compound & symmetry & method & result \\
\hline
orthorhombic ordered Zr$_{0.75}$Ti$_{0.25}$O$_{2}$ & Cmmm, no. 65 & DFT-HSE06 & cell volume V (24 atoms) 290.7 Å³ \\
hexagonal PdPt & P$\bar{6}$m2, no. 187 & rev-vdW-DF2 & cell volume V 30.65 Å³; number of atoms in the cell 2 \\
tetragonal Hg$_{4}$S$_{2}$Se$_{3}$Zn & I$\bar{4}$m2, no. 119 & SevenNet-l3i5 (machine-learned potential) & cell volume V 553.4 Å³; number of formula units Z 2 \\
monoclinic AuCl$_{4}$Rb & C2/c, no. 15 & DFT-r2SCAN & cell volume V (Z = 4) 721.0 Å³ \\
trigonal Co$_{3}$O$_{6}$Sr & P$\bar{3}$1m, no. 162 & DFT-r2SCAN & cell volume V 119.1 Å³; number of atoms in the cell 10 \\
cubic S$_{4}$Sc$_{2}$Zn & Fd$\bar{3}$m, no. 227 & r2SCAN+D4 & cell volume V 1143 Å³; number of formula units Z 8 \\
hexagonal AuNdSb & P6$_{3}$/mmc, no. 194 & DFT-r2SCAN & cell volume V (Z = 4) 311.3 Å³ \\
Na4AuI2Cl & P-1 & DFT-r2SCAN & cell volume V (Z = 2) 462.6 Å³; volume per atom 28.91 Å³ \\
Hf6IrPt & Pm-3 & DFT-PBEsol & cell volume V (Z = 1) 149.9 Å³ \\
monoclinic C$_{3}$H$_{6}$CrN$_{2}$O$_{6}$ & P2$_{1}$/m, no. 11 & r2SCAN+rVV10 & cell volume V 357.4 Å³; number of atoms in the cell 36 \\
cubic Fe$_{3}$Mn & Pm$\bar{3}$m, no. 221 & DFT-HSE06 & cell volume V (4 atoms) 54.23 Å³ \\
In3Ga2Sb5 & I-4m2 & DFT-PBEsol & cell volume V 642.7 Å³; number of atoms in the cell 20 \\
NiAs-type STi & - & DFT-PBEsol & cell volume V 57.06 Å³; number of formula units Z 2 \\
monoclinic AlCsP$_{2}$S$_{6}$Se & C2, no. 5 & r2SCAN+rVV10 & cell volume V 566.1 Å³; number of atoms in the cell 22 \\
Fe3Cd2B2 & Cmmm & MACE-MPA-0 (machine-learned potential) & cell volume V 170.2 Å³; number of atoms in the cell 14; volume per atom 12.16 Å³ \\
AlZrC2 & R-3m & SevenNet-0 (machine-learned potential) & cell volume V (hexagonal axes) 138.3 Å³; number of formula units Z 3 \\
high cristobalite (O$_{2}$Si) & - & CHGNet 0.3.0 (machine-learned potential) & cell volume V 415.2 Å³; number of formula units Z 8 \\
orthorhombic Al$_{2}$GaNi$_{2}$Pb$_{5}$ & Imm2, no. 44 & DFT-PBE & cell volume V 489.4 Å³; number of formula units Z 2; volume per atom 24.47 Å³ \\
rhombohedral Lu$_{2}$NO & R$\bar{3}$m, no. 166 & DFT-r2SCAN & cell volume V (hexagonal axes, Z = 3) 155.3 Å³ \\
orthorhombic Fe$_{3}$Ge$_{3}$HfRu$_{3}$Ti$_{2}$ & Imm2, no. 44 & DFT-PBEsol & cell volume V 315.1 Å³; number of formula units Z 2 \\
trigonal MoTa$_{3}$W$_{2}$ & P3m1, no. 156 & EAM (force field) & cell volume V (Z = 1) 100.7 Å³ \\
tetragonal As$_{2}$BaNa$_{2}$Sr & P$\bar{4}$m2, no. 115 & PBEsol+D3(BJ) & cell volume V 183.5 Å³; number of atoms in the cell 6; volume per atom 30.58 Å³ \\
2H-SZn & - & SevenNet-0 (machine-learned potential) & cell volume V 81.06 Å³; number of atoms in the cell 4 \\
orthorhombic B$_{2}$LaNiRh$_{2}$ & Cmmm, no. 65 & DFT-r2SCAN & cell volume V 155.6 Å³; number of atoms in the cell 12 \\
cubic HgPo & F$\bar{4}$3m, no. 216 & r2SCAN+rVV10 & cell volume V (8 atoms) 304.0 Å³ \\
monoclinic BaO$_{3}$S & P2$_{1}$/m, no. 11 & DFT-PBEsol & cell volume V (10 atoms) 159.1 Å³; volume per atom 15.91 Å³ \\
Na4LiF5 & R-3m & DFT-r2SCAN & cell volume V (hexagonal axes) 338.4 Å³; number of formula units Z 3 \\
trigonal As$_{2}$O$_{6}$Tl & P$\bar{3}$1m, no. 162 & DFT-r2SCAN & cell volume V (18 atoms) 229.0 Å³ \\
tetragonal Al$_{2}$Ca$_{3}$Hf$_{7}$Te$_{5}$Y$_{2}$ & I4/mmm, no. 139 & DFT-PBEsol & cell volume V 1867 Å³; number of atoms in the cell 76 \\
orthorhombic H$_{6}$Mn$_{2}$V & Immm, no. 71 & DFT-r2SCAN & cell volume V (18 atoms) 124.6 Å³; volume per atom 6.920 Å³ \\
monoclinic B$_{2}$BaCuO$_{5}$ & C2, no. 5 & r2SCAN+D4 & cell volume V 234.4 Å³; number of formula units Z 2 \\
FeCo2Si & Fm-3m & DFT-PBE & cell volume V 179.1 Å³; number of atoms in the cell 16 \\